Calculated properties

With SOGGA11, we obtain for Br₄I₂Rb₂Te (I4/m, no. 87) a unit cell volume of 940.2 Å³ and a number of atoms in the cell of 18.
Calculations on As₂PbS₄ (Pnma, no. 62) with DFT-PBE yield a unit cell volume (Z = 4) of 659.3 Å³.
Calculations on LaYNb4Ru6 (I4/mmm) with DFT-PBEsol yield a unit cell volume (Z = 2) of 412.0 Å³.
With HSE03, we obtain for Ca₂GaRu (R3m, no. 160) a unit cell volume (hexagonal axes, Z = 3) of 343.3 Å³.